Simulation summary

formula & symmetry & system & method & result \\
\hline
RhSbSe & P2₁3, cubic & - & r2SCAN & Rh phonon band center 185 1/cm; Sb phonon band center 157 1/cm; Se phonon band center 181 1/cm \\
2H-aluminum nitride & - & T = 300 K & r2SCAN & cubic anharmonic force as a percentage of the harmonic force at classical thermal displacements 13; four-phonon scattering as a percentage of all scattering of heat-carrying phonons 2; percentage of lattice thermal conductivity from wave-like tunnelling 0.00 \\
CMo₂Zn & R-3m, rhombohedral & - & SevenNet-0 (machine-learned potential) & heat of formation -0.09 eV per atom \\
GeK₄P₄S₁₂ & C2/c, monoclinic & - & r2SCAN+rVV10 & stiffness coefficient c44 7.0 GPa; stiffness coefficient c55 12.3 GPa; stiffness coefficient c66 5.9 GPa; stiffness coefficient c15 0.7 GPa; stiffness coefficient c25 2.4 GPa; stiffness coefficient c35 1.9 GPa \\